Simulation summary

- trigonal Cr₃TeI₇ in P3m1: r2SCAN+rVV10 maximum local moment m_max 3.13 μB, saturation magnetization 0.29 T, energy of the lowest non-ferromagnetic order relative to the ferromagnetic state 3 meV per magnetic atom
- NiFe4O8 in C2/m: r2SCAN+U maximum local moment m_max 3.71 μB, saturation magnetization 0.00 T, magnitude of the spin polarization at the Fermi level 100 %, energy of the lowest non-ferromagnetic order relative to the ferromagnetic state -163.1 meV per magnetic atom